Simulation summary

When sinoite (disilicon dinitride oxide) (element: N, hole: half) is calculated with r2SCAN, with half a hole, the N K-edge first inflection point (half core hole) is 401.9 eV, the photon energy of the first N 1s absorption maximum with half a core electron removed is 405.19 eV, the half-core-hole N K-edge XANES first-peak cross-section is 1.916 Mb and the half-core-hole (HCH) energy of the nitrogen K-edge absorption maximum is 405.2 eV.